{"formula": "monoclinic PdMn2O6", "sg": "C2/m", "xc": "r2SCAN+U+rVV10", "total magnetic moment per formula unit [μ_B]": 0.00}